Q: What does rVV10 give for C18H12CuS12 [P-1]?
A: The unit-cell volume is 542.3 Å³, the number of formula units Z is 1 and the volume per atom is 12.61 Å³.

Task: estimate the HSE06 result for AuLa2LiO2Se2 [P-4m2].
Answer: unit-cell volume (8 atoms) 154.1 Å³

Q: What does PBE give for GeNbTi [P3m1]?
A: The unit-cell volume is 52.62 Å³ and the number of atoms in the cell is 3.

Task: estimate the PBEsol result for CsCl-type LiHg [Pm-3m] (remark: doubtful).
Answer: unit-cell volume (2 atoms) 35.27 Å³

Q: What does r2SCAN+rVV10 give for Cl4NbO4Re [Amm2]?
A: The unit-cell volume (Z = 2) is 415.8 Å³.

Q: What does optB86b-vdW give for H5K2N [Cm]?
A: The unit-cell volume (16 atoms) is 244.8 Å³.

Q: What does PBEsol give for YNiSb [F-43m]?
A: The unit-cell volume is 246.4 Å³ and the number of formula units Z is 4.

Task: estimate the PBEsol result for Ge2Pt2Sm [P4/nmm].
Answer: unit-cell volume 186.7 Å³ and number of atoms in the cell 10

Q: What does SevenNet-0+D3(BJ) (machine-learned potential) give for LaO4ScSr [I4mm]?
A: The unit-cell volume (Z = 2) is 204.2 Å³.

Q: What does MACE-MPA-0 (machine-learned potential) give for BNi6Ti2 [Fm-3m]?
A: The unit-cell volume (36 atoms) is 405.7 Å³.

Task: estimate the r2SCAN result for Ni4PdZr [F-43m].
Answer: unit-cell volume 305.5 Å³ and number of atoms in the cell 24

Task: estimate the r2SCAN result for KTaF6 [Fm-3m].
Answer: unit-cell volume 753.9 Å³ and number of formula units Z 4

Q: What does r2SCAN give for Cr4GeS8 [F-43m]?
A: The unit-cell volume is 960.4 Å³, the number of formula units Z is 4 and the volume per atom is 18.47 Å³.

Q: What does CHGNet 0.3.0 (machine-learned potential) give for Al2O3 [R-3]?
A: The unit-cell volume (hexagonal axes, 30 atoms) is 276.2 Å³.

Task: estimate the PBEsol result for In6S7 [P21/m].
Answer: unit-cell volume (Z = 2) 586.6 Å³

Task: estimate the rSCAN result for zinc-blende BP [F-43m].
Answer: unit-cell volume (8 atoms) 92.71 Å³

Q: What does PET-OMat-S (machine-learned potential) give for ZnCuSn2O6 [Cm]?
A: The unit-cell volume (Z = 2) is 275.0 Å³.

Q: What does PET-OMat-S (machine-learned potential) give for SnGe [F-43m]?
A: The unit-cell volume is 240.0 Å³ and the number of formula units Z is 4.

Task: estimate the r2SCAN result for Heusler MnCo2Sb [Fm-3m].
Answer: unit-cell volume 213.2 Å³ and number of atoms in the cell 16

Q: What does r2SCAN give for CoIrNi5 [P1]?
A: The unit-cell volume (7 atoms) is 78.40 Å³.

Task: estimate the r2SCAN result for CdCo2SnZn2 [Amm2].
Answer: unit-cell volume 201.0 Å³ and number of atoms in the cell 12

Task: estimate the r2SCAN+SOC result for Ag2CsF3 [Immm].
Answer: unit-cell volume (Z = 2) 228.2 Å³

Q: What does SCAN give for Si3Zn [P-6m2]?
A: The unit-cell volume (Z = 1) is 56.87 Å³ and the volume per atom is 14.22 Å³.

Task: estimate the r2SCAN+rVV10 result for Mg5SeS4 [I4/mmm].
Answer: unit-cell volume 361.0 Å³ and number of atoms in the cell 20